First-principles data

Formula, Symmetry, Functional, Remark, Result
RhAg3F7, "Cm, #8", r2SCAN meta-GGA, -, net magnetic moment per f.u. 1.00 μB
EuCe2RaO6, "Pmc21, #26", r2SCAN meta-GGA, -, total magnetic moment 7.0 μB/formula unit
Bi3Ca5, "P63/mcm, #193", r2SCAN+rVV10, -, net magnetic moment 0.93 μB/formula unit
Ni6Ru4Co3Fe, "Pm, #6", r2SCAN meta-GGA, another spin order may be lower, net magnetic moment per f.u. 13.57 μB
VNi, Pm-3m, DFT (PBEsol), another spin order may be lower, net moment per formula unit 1.13 μB
Co2Fe, "I4/mmm, #139", DFT-LDA, -, total spin moment per formula unit 5.39 μB
TaSrSbO6, "P312, #149", r2SCAN meta-GGA, -, magnetic moment 0.00 μB per formula unit
Zn2Fe(PO4)2, P-1, r2SCAN+U, -, total magnetic moment per formula unit 4.00 μB
PtGe2, Pnnm, DFT-LDA, -, magnetic moment 0.00 μB per formula unit
CoMg30BiO32, "P4/mmm, #123", r2SCAN+U, -, total spin moment 2.00 μB/formula unit
Ti5Sb6, "P-31c, #163", r2SCAN meta-GGA, -, total spin moment per formula unit 0.00 μB
B3O3N, "R32, #155", r2SCAN meta-GGA, -, magnetic moment per formula unit 0.00 μB
Ni17Y2, "C2/m, #12", DFT (PBE), -, total spin moment 7.08 μB per formula unit
IrMn3C, "Pm-3m, #221", r2SCAN meta-GGA, -, magnetic moment 0.00 μB per formula unit
BaP2Cr2O8, "P1, #1", r2SCAN meta-GGA, another spin order may be lower, magnetic moment 8.00 μB per formula unit
PbRuO4, Cmmm, AM05, -, magnetic moment per formula unit 0.00 μB